Q: What does r2SCAN+U give for Li2MnCr(PO4)2 in P21/m?
A: The unit cell volume is 299.6 Å³ and the number of atoms in the cell is 28.

Q: What does SCAN+rVV10 give for C$_3$H$_9$ClSn in P2$_1$/m?
A: The unit cell volume is 313.6 Å³, the number of formula units Z is 2 and the volume per atom is 11.20 Å³.

Task: estimate the PBEsol result for ordered In$_{0.8}$Al$_{0.2}$As in R3m.
Answer: unit cell volume (hexagonal axes) 812.1 Å³ and number of atoms in the cell 30

Task: estimate the r2SCAN result for Al3 Au1 Sc3 Sn2 in P-62m.
Answer: unit cell volume (Z = 1) 180.2 Å³

Task: estimate the optB86b-vdW result for As1 Bi2 S2 in C2/m.
Answer: unit cell volume (20 atoms) 513.0 Å³ and volume per atom 25.65 Å³

Task: estimate the PET-OMAD-S (machine-learned potential) result for Ag3Au in Fm-3m.
Answer: unit cell volume (Z = 4) 268.7 Å³

Task: estimate the PET-OMat-S (machine-learned potential) result for Al4 Co1 Cu2 in C2/m.
Answer: unit cell volume 190.1 Å³, number of atoms in the cell 14 and volume per atom 13.58 Å³

Q: What does PBE give for Li1 Na1 Se2 in P3m1?
A: The unit cell volume is 183.2 Å³, the number of formula units Z is 2 and the volume per atom is 22.91 Å³.

Task: estimate the PBE result for Cu1 Sn1 in R-3m.
Answer: unit cell volume (hexagonal axes, Z = 3) 115.3 Å³

Q: What does HSE06+D3 give for RuNbO5 in P21/c?
A: The unit cell volume is 614.3 Å³, the number of formula units Z is 8 and the volume per atom is 10.97 Å³.

Q: What does LDA give for ordered TiIrSi$_{0.5}$Ge$_{0.5}$ in P-6m2?
A: The unit cell volume is 85.50 Å³ and the number of atoms in the cell is 6.

Task: estimate the HSE06 result for Ge1 La1 Ru1 Si1 in P2$_1$/m.
Answer: unit cell volume (8 atoms) 155.7 Å³